Calculated properties

At the PET-MAD-S 1.6 (machine-learned potential) level, CaZnSn (space group C2/m, No. 12) shows a unit cell volume (Z = 4) of 285.6 Å³.
According to r2SCAN, K2InAlS4 (space group I-4) has a unit cell volume of 430.9 Å³ and a number of atoms in the cell of 16.
At the CHGNet 0.3.0 (machine-learned potential) level, Cu2In (space group C2/c, No. 15) shows a unit cell volume (12 atoms) of 182.9 Å³ and a volume per atom of 15.25 Å³.
According to LDA, Ba2SrSn3O9 (space group P-3m1, No. 164) has a unit cell volume of 202.1 Å³ and a number of formula units Z of 1.